{"compound": "CaSiP₂", "space_group": "P4₁2₁2", "method": "DFT (r2SCAN)", "energy separation between the two highest valence bands [eV]": 0.00}
{"compound": "C24H32Cl2N8O2Pt", "space_group": "P-1", "method": "r2SCAN+rVV10", "energy separation between the two highest valence bands [eV]": 0.04}
{"compound": "C₁₈H₁₅FN₂O₂", "space_group": "P1̄", "method": "r2SCAN+rVV10", "energy separation between the two highest valence bands [eV]": 0.28}
{"compound": "Cs2O", "space_group": "P-3m1", "method": "r2SCAN+rVV10", "energy separation between the two highest valence bands [eV]": 0.12}
{"compound": "C₁₃H₁₅FN₂O₂", "space_group": "C2/c", "method": "r2SCAN+rVV10", "energy separation between the two highest valence bands [eV]": 0.02}
{"compound": "Li2HoIO6", "space_group": "R-3", "method": "DFT (r2SCAN)", "energy separation between the two highest valence bands [eV]": 0.00}
{"compound": "ErMoO₄F", "space_group": "P2₁/c", "method": "DFT (r2SCAN)", "energy separation between the two highest valence bands [eV]": 0.02}
{"compound": "K₂TiSb₂Se₆", "space_group": "C2/m", "method": "r2SCAN+rVV10", "energy separation between the two highest valence bands [eV]": 1.28}